trigonal Al2PAs (P3m1), at 2 GPa by r2SCAN => cell volume per atom 21 Å3/atom
2H-GeSi, valence-band holes by HSE06 with spin–orbit coupling => S at carrier concentration 1e+18 cm⁻³ and T = 300 K 339 μV/K, S at carrier concentration 1e+19 cm⁻³ and T = 300 K 174 μV/K, S at carrier concentration 1e+20 cm⁻³ and T = 300 K 77 μV/K
trigonal Sr3ScNb2O9 (P-3m1) by r2SCAN => bulk modulus K 173 GPa
hexagonal SmCdGa (P-62m) by r²SCAN with spin–orbit coupling (remark: The undoped crystal's own electrons and holes change the coefficient by 10 μV/K or more up to 10²⁰ per cm³ at 300 K, up to 10²¹ at 600 K and up to 10²¹ at 900 K, and the second set's often at heavier doping and lower temperature too. Those values, of which some even have their sign reversed, hang on the overlap, and on giving electrons and holes the same relaxation time. r2SCAN can close a real gap. In the DFT code and without spin-orbit coupling, HSE06 gives these bands no gap) => intrinsic σ/τ along the a axis at 300 K 23 ×10¹⁸ per Ω m s, intrinsic σ/τ along the a axis at 600 K 24 ×10¹⁸ per Ω m s, intrinsic σ/τ along the a axis at 900 K 27 ×10¹⁸ per Ω m s, c-axis electrical conductivity per relaxation time σ/τ of the undoped material at 300 K 93 ×10¹⁸ per Ω m s, c-axis electrical conductivity per relaxation time σ/τ of the undoped material at 600 K 91 ×10¹⁸ per Ω m s, c-axis electrical conductivity per relaxation time σ/τ of the undoped material at 900 K 94 ×10¹⁸ per Ω m s
orthorhombic ScInN2 (Pmmn), at 2 GPa by PET-OMAD-S (machine-learned potential) => cell volume per atom 12 Å3/atom
Cmc21 MoP2(021)/R3m Sb2TeSe2(0001) stack by r²SCAN+rVV10 => smallest cross-interface atomic separation 2.76 Å
monoclinic C6Cl2N2S4 (P21/c), at 4 GPa by rVV10 (remark: doubtful) => reciprocal of the direction-averaged inverse hole effective mass 1.239 m_0
trigonal Pd3P2Se6S2 (P-3m1) by r²SCAN with spin–orbit coupling => spin-orbit-induced spin splitting in the valence band 0.00 meV, valence-band spin-splitting strength αv 0.00 eV Å, magnitude of the conduction-band spin splitting 0.00 meV, linear spin-splitting coefficient of the conduction band 0.00 eV Å
triclinic MgCd2Hg2O5 (P1) by PBEsol => heat of formation -1.0 eV per atom
tetragonal ZrPd9Bi2 (P4/mmm) by r2SCAN => Pd–Pd nearest-neighbor distance 2.80 Å, Zr–Pd nearest-neighbor distance 2.80 Å, Pd–Bi nearest-neighbor distance 2.87 Å
CsCl-type MgPd (Pm-3m) by r2SCAN => D(EF) 0.40 per eV per atom
triclinic Co8P8Te5Se3 (P1), -3% biaxial strain in the (001) plane, other dimensions held by GW (G0W0 from PBEsol) => computed bandgap energy 0.8 eV
orthorhombic Y2TiO5, antisite titanium on the yttrium sublattice (TiY), site 4c at 0.14 0.25 0.56, in the growth that favours it most by r²SCAN with HSE06 band edges => defect formation energy with EF halfway between the VBM and CBM 0.31 eV
BaCm2Si2S8 (Cc) by r2SCAN => per-atom electron population of the occupied S(3p) states 4.7, centre of gravity of the occupied S 3p states with respect to the top of the valence band -2.10 eV
LiEuPS4 (I41/acd) by r2SCAN => E above hull 0.0 meV per atom, cohesive energy 4.00 eV per atom, ρ 3.23 g/cc
SrAs2O6 (P-31m), Si on As's site by HSE06 => (-/0) defect level above the top of the valence band 1.24 eV, (-/0) defect level below the bottom of the conduction band 4.35 eV
RuSi2 (Cmce), at 300 K by r2SCAN => phononic part of the thermal conductivity 20 W/m·K, isotopically pure κph 21 W/m·K, phonon thermal conductivity for a grain size of 100 nm 11 W/m·K, phononic thermal diffusivity 8.0 mm²/s, volumetric specific heat at constant volume 2.48 MJ/(m³ K), anharmonic phonon line width in % of frequency (heat-capacity-weighted average) 0.38
Zn2BeO3 (Imm2), O vacancy, site 2b at 0 0.5 0.3, in the growth that favours it most by r²SCAN with HSE06 band edges (remark: further charges may be stable) => formation energy E_f of the defect with charge +2 for a Fermi level at the top of the valence band -2.81 eV, formation energy E_f of the defect with charge +1 for a Fermi level at the top of the valence band -0.77 eV, formation energy E_f of the defect with charge 0 for a Fermi level at the top of the valence band 1.37 eV
tetragonal SrPbTi2O6 (I4mm) by r2SCAN => heat of formation -3.0 eV per atom
Ti3Co4As4 (Pm) by HSE06 => computed bandgap energy 0.0 eV
monoclinic Ba2ZnSbP (P21/m) by r²SCAN+rVV10 => dE_g/dP -41.6 meV/GPa, computed hydrostatic deformation potential of the gap (dE_g/dlnV) 1.36 eV, computed change in the smallest direct energy gap per unit volumetric strain 1.97 eV, inverse volume compressibility 32.6 GPa
trigonal InSbSe2Te (P3m1) by rev-vdW-DF2 => cell volume per atom 28 Å3/atom
Pd(001) on Mo-ended MoC(0001) (tungsten carbide structure) by r²SCAN+rVV10 => work of separation W_sep 5.14 J m-2, work of adhesion Wad (at most 2γ_metal) 4.20 J m-2, θc 0 °, interfacial separation 2.09 Å
I4/mmm TiAl3(101)/P-4m2 HgCdTe2(001) [zincblende (100)] stack by r²SCAN+rVV10 => smallest cross-interface atomic separation 2.60 Å, interfacial dipole 0.103 eV